Simulation summary

Q: What does DFT-r2SCAN give for Ta2MoWCN (space group Pm) (1 + 1 superlattice)?
A: The mean W–neighbor distance (3 nearest neighbors) is 2.150 Å and the mean Mo–neighbor distance (3 nearest neighbors) is 2.166 Å.

Q: What does MACE-MPA-0 (machine-learned potential) give for the neutral selenium vacancy in 2H-MoSe2 (Se-rich environment, 24 atoms per supercell) (remark: doubtful: it includes the strain energy of another functional's geometry)?
A: The E_f is 2.23 eV.

Q: What does DFT-r2SCAN give for LaF3 (space group No. 62)?
A: The heat of formation is -4.50 eV/atom.
In the lab, LaF3 (P-3c1) shows a formation enthalpy of -1700 kJ/mol.

Q: What does DFT-r2SCAN give for Ta2WH2 (space group No. 139)?
A: The crystal density is 15.85 g/cm^3, the cohesive energy per atom is 5.85 eV/atom and the electronic DOS g(EF) is 0.19 per eV per atom.